Calculated properties

| compound | symmetry | theory | result |
|---|---|---|---|
| CaCu4P2 | R-3m | optB88-vdW | unit cell volume (hexagonal axes) 319.4 Å³; number of atoms in the cell 21 |
| YF3 | Pm-3m | r²SCAN+rVV10 | cell volume 81.92 Å³; number of atoms in the cell 4 |